{"formula": "CsFeO2", "sg": "Pnma", "xc": "r2SCAN+U", "volume of the unit cell [Å³]": 301.8, "number of formula units Z": 4}